## Tc₃Nb₃Cs₂S₆ (Pm)
PBEsol, Reuss's bound at 300 K results
Reuss-averaged bulk modulus at 300 K (PBEsol): 21 GPa

## VTaN (P3m1)
AM05 results
E_form: -1.07 eV atom⁻¹